Computed values

Task: estimate the the study of adsorption in BEEF-vdW (on RPBE's structures) result for the (112) surface plane of hafnium aluminum germanide (HfAl$_{2}$Ge) (#139).
Answer: standard deviation of the oxygen adsorption energy over the BEEF-vdW ensemble 0.40 eV